At the GGA-PBEsol level, AgRu (P-6m2) shows a cell volume of 29.85 Å³ and a number of atoms in the cell of 2.

According to PET-OMat-S (machine-learned potential), TiMoAs2 (Pmc21) has a cell volume of 134.7 Å³ and a number of atoms in the cell of 8.

According to rev-vdW-DF2, CrSiTe3 (R-3, #148) has a unit-cell volume (hexagonal axes) of 820.4 Å³ and a number of formula units Z of 6.

At the optB86b-vdW level, Ag3RuS8 (P21/c, #14) shows a unit-cell volume (Z = 2) of 439.2 Å³.

According to GGA-PBEsol, Ba2Pt2Pd2As3 (I-4m2, #119) has a cell volume (Z = 2) of 385.7 Å³.

According to r²SCAN, ZnAlPS (Pca21) has a cell volume of 320.5 Å³ and a number of formula units Z of 4.

At the r²SCAN level, InAl2Bi3 (P3m1) shows a volume of the unit cell (Z = 1) of 207.3 Å³.

At the r²SCAN level, AgInS2 (Pnma, #62) shows a unit-cell volume of 337.8 Å³ and a number of formula units Z of 4.

According to GGA-PBEsol, NbRu2Al (P4/mmm, #123) has a cell volume (4 atoms) of 58.28 Å³ and a volume per atom of 14.57 Å³.

At the vdW-DF-cx level, LiCu2PSe4 (I-42m) shows a volume of the unit cell of 345.0 Å³ and a number of formula units Z of 2.

According to r²SCAN, Ir10NiPd (I4/mmm, #139) has a unit cell volume of 337.8 Å³, a number of atoms in the cell of 24 and a volume per atom of 14.08 Å³.

According to PET-OMat-S (machine-learned potential), MgZn2WN4 (I-42m, #121) has a unit cell volume (Z = 2) of 204.3 Å³.

According to GGA-PBEsol, tausonite (SrTiO3) has a volume of the conventional unit cell of 58.74 Å³ and a number of atoms in the cell of 5.

At the r²SCAN level, GeC (P-4m2, #115) shows a unit cell volume of 99.98 Å³ and a number of atoms in the cell of 8.

According to PET-OMat-S (machine-learned potential), CoFe5 (Amm2, #38) has a unit cell volume of 125.3 Å³ and a number of formula units Z of 2.

According to HSE, V3Pd6Zn2Cd (Cmmm, #65) has a unit-cell volume of 346.0 Å³, a number of atoms in the cell of 24 and a volume per atom of 14.42 Å³.

According to GGA-PBEsol, Pt6Ge2Si (P-6, #174) has a unit cell volume (Z = 1) of 134.7 Å³.

According to GGA-PBEsol, LaAuO3 (Ama2, #40) has a unit cell volume of 296.1 Å³, a number of atoms in the cell of 20 and a volume per atom of 14.81 Å³.

According to PET-OMAD-S (machine-learned potential), ilmenite-type MgGeO3 has a volume of the unit cell (hexagonal axes) of 293.7 Å³ and a number of formula units Z of 6.

According to SevenNet-0+D3(BJ) (machine-learned potential), Sc3InO6 (Pc, #7) has a cell volume of 232.6 Å³ and a number of atoms in the cell of 20.

According to r²SCAN+rVV10, Rb2TiTe5 (I4/mcm) has a cell volume V (Z = 4) of 1174 Å³ and a volume per atom of 36.69 Å³.

At the PET-MAD-S 1.6 (machine-learned potential) level, PdIn (Pm-3m, #221) shows a cell volume V of 35.11 Å³, a number of atoms in the cell of 2 and a volume per atom of 17.55 Å³.

At the Stillinger-Weber (force field) level, HgZn5S4Te2 (R3) shows a volume of the unit cell (hexagonal axes, Z = 3) of 853.4 Å³.

According to SevenNet-l3i5 (machine-learned potential), LiZrNbAg (Pmm2) has a unit cell volume (Z = 2) of 147.5 Å³.

According to r²SCAN, LaMg4Cu (P-62m, #189) has a unit-cell volume (Z = 3) of 418.7 Å³.

At the r²SCAN level, KVO3·H2O (Pnma, #62) shows a cell volume V (32 atoms) of 400.3 Å³.

At the GGA-PBEsol level, Ti3PtSi4 (Pm, #6) shows a cell volume V of 115.8 Å³ and a number of formula units Z of 1.

According to Stillinger-Weber (force field), Hg4SSeTe2 (P1, #1) has a volume of the conventional unit cell of 479.1 Å³ and a number of formula units Z of 2.

According to GGA-PBEsol, ScGaN2 (P3m1, #156) has a unit-cell volume of 51.15 Å³ and a number of formula units Z of 1.

According to GGA-PBE, LuGaSn (Imma, #74) has a volume of the unit cell (12 atoms) of 279.6 Å³.

According to GGA-PBEsol, HfVO4 (P21/c, #14) has a volume of the unit cell (Z = 2) of 131.7 Å³.

According to GGA-PBEsol, SbAs (R3m, #160) has a volume of the unit cell (hexagonal axes) of 150.0 Å³ and a number of formula units Z of 3.